Simulation summary

[r2SCAN+rVV10] LaAgSnSe3 (Cmcm): NN Ag–Se separation = 2.62 angstrom, NN La–Se separation = 3.01 angstrom, NN Sn–Se separation = 3.06 angstrom
[r2SCAN+rVV10] CaSb4Te7 (P-3m1): NN Sb–Te separation = 2.99 angstrom, NN Ca–Te separation = 3.14 angstrom
[r²SCAN] FeIr3 (P63/mmc): NN Fe–Ir separation = 2.66 angstrom
[r²SCAN] CsY(SO4)2 (P-3): NN S–O separation = 1.45 angstrom, NN Y–O separation = 2.24 angstrom, NN Cs–O separation = 3.24 angstrom
[r²SCAN] IrNi14Sn (Amm2): nearest-neighbour Ni–Ni distance = 2.43 angstrom, NN Ni–Ir separation = 2.53 angstrom, NN Ni–Sn separation = 2.53 angstrom
[r²SCAN] InNi4U (F-43m): nearest-neighbour Ni–Ni distance = 2.45 angstrom, NN Ni–In separation = 2.90 angstrom, NN U–Ni separation = 2.91 angstrom
[r2SCAN+U+rVV10] Fr2I6Mn (Fm-3m): NN Mn–I separation = 2.78 angstrom, NN Fr–I separation = 4.03 angstrom
[r2SCAN+rVV10] Fr3PtH5 (P4/mbm): NN Pt–H separation = 1.65 angstrom, NN Fr–H separation = 2.98 angstrom
[r2SCAN+rVV10] GaSb2Y6 (P-62m): NN Y–Ga separation = 2.94 angstrom, NN Y–Sb separation = 3.14 angstrom
[r²SCAN] Sr2MgCu3As4 (P-4m2): NN Cu–As separation = 2.48 angstrom, NN Mg–As separation = 2.64 angstrom, NN Sr–As separation = 3.28 angstrom
[r2SCAN+rVV10] scandium(III) telluride (C2/c): NN Sc–Te separation = 2.89 angstrom
[r²SCAN] SrMg2InSi (I4mm): NN In–Si separation = 2.66 angstrom, NN Mg–Si separation = 2.76 angstrom, NN Sr–Si separation = 3.46 angstrom
[r²SCAN] AgLiO2Pr2Se2 (P-4m2): NN Pr–O separation = 2.37 angstrom, NN Ag–Se separation = 2.67 angstrom, NN Li–Se separation = 2.67 angstrom
[r²SCAN] lead fluoride sulfate (C2/c): NN S–O separation = 1.48 angstrom, NN Pb–F separation = 2.47 angstrom
[r²SCAN] AlGa2Ge5Ti4 (I-4m2): NN Ga–Ge separation = 2.54 angstrom, NN Al–Ge separation = 2.62 angstrom, nearest-neighbour Ge–Ge distance = 2.62 angstrom, NN Ti–Ga separation = 2.64 angstrom, NN Ti–Ge separation = 2.72 angstrom